Task: estimate the r²SCAN result for Mn6Ga2C (P4/mmm).
Answer: net magnetic moment 0.55 μB/atom